DFT (r2SCAN) run on Fe13Pt3 [Amm2] finished: magnetic moment = 38.38 μB per formula unit
HSE06+D3 run on Na2HfCl6 [R-3] finished: magnetic moment per formula unit = 0.00 μB
rVV10 run on MgMn2Cl6 [C2/m] (remark: not the ground state) finished: total spin moment = 10.00 μB/formula unit
DFT (r2SCAN) run on Ga(IO3)3 [P63] finished: total magnetic moment per formula unit = 0.00 μB
r2SCAN+rVV10 run on W2SiTeSe5 [P2] finished: magnetic moment = 0.00 μB per formula unit
DFT (r2SCAN) run on C14 Laves phase NbCo2 finished: magnetic moment per formula unit = 3.79 μB
DFT (r2SCAN) run on Cs2SnBi2 [Ibam] finished: total magnetic moment per formula unit = 0.00 μB
DFT (r2SCAN) run on V2WC3 [P63/mmc] finished: net magnetic moment = 0.00 μB/formula unit